First-principles data

Formula  Symmetry  Method  Result
FeV2O6  C2/c  r2SCAN+U  theoretical Kane energy parameter of the lowest vertical band-to-band transition 0.00 eV; theoretical absorption onset relative to the band gap 0.06 eV; Δn(589 nm) 0.338; 589 nm refractive index 2.43
RbGa3S5  #14  r2SCAN+rVV10  theoretical Kane energy parameter of the lowest vertical band-to-band transition 0.00 eV